BaCaCo2F8 in P-1 was studied in r²SCAN+U, where its Ba root mean square displacement (1D RMSD) at 0 K equals 0.041 Å, its Ca root mean square displacement (1D RMSD) at 0 K equals 0.049 Å, its Co root mean square displacement (1D RMSD) at 0 K equals 0.045 Å and its F root mean square displacement (1D RMSD) at 0 K equals 0.067 Å. Within r²SCAN, ytterbium thioaluminate (YbAl2S4) in #66 (300 K) is found to have a cubic anharmonicity of the forces at classical thermal amplitudes as a percentage of the harmonic term of 16, a 4ph percentage of the scattering rate of heat-carrying modes of 10 and a percentage of lattice thermal conductivity from wave-like tunnelling of 6. Within r²SCAN+rVV10 shifted to the HSE06 gap, AgMgRbS2 in #67 is found to have a long-wavelength refractive index of 2.09, a clamped-ion dielectric permittivity ε(∞) of 4.38, a real refractive index (589 nm) of 2.18, a Δn (long-wavelength limit) of 0.060, an optical anisotropy Δn (589 nm) of 0.071 and an Abbe number (ν_d) of 16. Within HISS, Be2Li3NaS4 in #8 (remark: doubtful: it includes the strain energy of another functional's geometry) is found to have an enthalpy of mixing ΔH_mix from the Ibam end members Na2BeS2 and Li2BeS2 of 16.59 meV/atom. Within r²SCAN+rVV10, Rb2CeSm2Se6 in C2/m (remark: 4f levels left out) is found to have a formation energy relative to the convex hull of 39 meV/atom and a ρ of 4.85 g/cm^3. Al3BaMg9 in #12 was studied in r²SCAN, where its elastic tensor component C44 equals 42.4 GPa, its elastic tensor component C55 equals 27.5 GPa, its elastic tensor component C66 equals 28.0 GPa, its elastic tensor component C15 equals 0.0 GPa, its elastic tensor component C25 equals -2.1 GPa and its elastic tensor component C35 equals 1.8 GPa. Within r²SCAN, CuPdS2 in #53 is found to have a mean ε2 over 800–2500 nm (interband only, no Drude term) of 8.0. LiSnTe2 in C2/c was studied in r²SCAN, where its ρ equals 5.66 g/cm^3, its E_compound − E_competing phases equals 25 meV/atom, its atomization energy per atom equals 2.89 eV atom⁻¹ and its density of states at the Fermi level equals 0.37 per eV per atom. Within r²SCAN, YPtIn in P-62m is found to have a pressure derivative of the highest mode frequency of 3.0 cm-1/GPa, a mode Grüneisen parameter γ(ω_max) of 1.76, a min. Grüneisen γ (modes ≥ 50 cm-1) of 1.1 and a K of 110 GPa. Within r²SCAN + spin-orbit coupling, mobile electrons in Li3NaSi6 in #62 (remark: The undoped crystal's own electrons and holes change the coefficient by 10 μV/K or more up to 10¹⁸ per cm³ at 300 K, up to 10¹⁹ at 600 K and up to 10²⁰ at 900 K, and the second set's often at heavier doping and lower temperature too. Those values, of which some even have their sign reversed, hang on the gap, and on giving electrons and holes the same relaxation time. r2SCAN usually makes a gap too narrow. HSE06 gives these bands a gap of 0.47 eV) is found to have a maximum S²σ/τ at 300 K of 12 ×10¹⁰ W/(m K² s), a maximum S²σ/τ at 600 K of 29 ×10¹⁰ W/(m K² s) and a maximum S²σ/τ at 900 K of 46 ×10¹⁰ W/(m K² s). Within r²SCAN+U+rVV10, Cl4Fr2Ni in #139 is found to have a cell volume per atom of 30 Å³/atom. In experiments on GdMg (CsCl type, Pm-3m), the Debye temperature is 101 K (298 K, diffraction, X-ray Debye-Waller factors). GdMg in P4/mmm was studied in r²SCAN (remark: metallic, and in good metals electrons carry most of the heat), where its Pugh's ductility index (B/G) equals 1.67, its longitudinal speed of sound equals 3.72 km s⁻¹, its transverse speed of sound equals 2.15 km s⁻¹, its average speed of sound equals 2.39 km s⁻¹, its Debye characteristic temperature equals 233 K and its glass limit of κ_lat equals 0.48 W m⁻¹ K⁻¹. C15H8F3NO2 in #9 was studied in r²SCAN+rVV10, where its C 2p electron count per atom (filled states) equals 2.6, its occupied C 2p band center relative to the valence band maximum equals -4.73 eV, its H 1s electron count per atom (filled states) equals 0.7, its occupied H 1s band center relative to the valence band maximum equals -5.43 eV, its O 2p electron count per atom (filled states) equals 4.6 and its occupied O 2p band center relative to the valence band maximum equals -3.02 eV. Br8CaKPu2 in #10 was studied in r²SCAN+U, where its principal component of the electric field gradient at the potassium site equals -0.60 ×10²¹ V/m², its potassium electric field gradient (EFG) asymmetry parameter equals 0.34, its magnitude of the K quadrupole coupling constant equals 0.880 MHz, its max. NQR freq. (K) equals 0.449 MHz, its principal component of the electric field gradient at the calcium site equals 1.90 ×10²¹ V/m² and its calcium electric field gradient (EFG) asymmetry parameter equals 0.17. Cr2NiV3 in #123 was studied in r²SCAN, where its logarithmic volume derivative of the magnetic moment equals 3.89 and its bulk modulus (K) equals 149 GPa. Within r²SCAN, Ni2RhW in #62 is found to have a Bader partial charge averaged over W sites of 0.97 e, a Bader partial charge averaged over Ni sites of -0.19 e and a Bader partial charge averaged over Rh sites of -0.59 e.